First-principles data

Within PET-OMat-S (machine-learned potential), TaVIr2O8 (space group Immm) is found to have a cell volume of 271.0 Å³, a number of atoms in the cell of 24 and a volume per atom of 11.29 Å³.
CaAg2In (space group P4/mmm) was studied in GAM, where its unit cell volume (4 atoms) equals 98.07 Å³.
caledonite (Pb5Cu2(CO3)(SO4)3(OH)6) was studied in r²SCAN+U+rVV10, where its unit-cell volume equals 921.9 Å³ and its number of atoms in the cell equals 76.
Within MACE-MPA-0 (machine-learned potential), Ir3Pd (space group R-3m) is found to have a unit-cell volume (hexagonal axes, Z = 3) of 174.6 Å³.
La2MgCoSn (space group P4/mmm) was studied in r²SCAN, where its conventional cell volume equals 133.4 Å³ and its number of formula units Z equals 1.
Sm3AlGeS7 (space group P63) was studied in HSE06, where its volume of the unit cell equals 531.6 Å³ and its number of atoms in the cell equals 24.
AgSi2P3 (space group Cm) was studied in r²SCAN, where its conventional cell volume (Z = 2) equals 232.6 Å³.
Within r²SCAN+SOC, TaSiP (space group P4/nmm) is found to have a cell volume (6 atoms) of 90.43 Å³.
CdZn5S4Se2 (space group P3m1) was studied in LDA, where its unit cell volume (12 atoms) equals 247.0 Å³ and its volume per atom equals 20.59 Å³.
InScO3 (space group R3m) was studied in r²SCAN, where its cell volume V (hexagonal axes) equals 193.7 Å³ and its number of atoms in the cell equals 15.
In4P2AsSb (space group Cm) was studied in GFN1-xTB (tight binding), where its unit cell volume equals 457.0 Å³ and its number of formula units Z equals 2.
Within MACE-MPA-0 (machine-learned potential), SrPd4O8 (space group R-3m) is found to have a volume of the conventional unit cell (hexagonal axes, Z = 3) of 609.6 Å³.
Within r²SCAN+SOC, Mg2Y6Ga3Si (space group I4mm) is found to have a conventional cell volume (24 atoms) of 574.9 Å³.
Within PBEsol, ordered Mg0.25Hg0.75Se0.5Te0.5 (space group Cmmm) is found to have a conventional cell volume (16 atoms) of 398.7 Å³.
Cu3TeS3Cl (space group R3m) was studied in r²SCAN, where its conventional cell volume (hexagonal axes) equals 482.2 Å³ and its number of atoms in the cell equals 24.
Ca2La2O5 (space group I4/mmm) was studied in r²SCAN, where its conventional cell volume (18 atoms) equals 298.1 Å³.